First-principles data

compound; symmetry; method; mean electron effective mass [electron masses]
K4Au6S5; P-62c; r²SCAN+rVV10; 0.32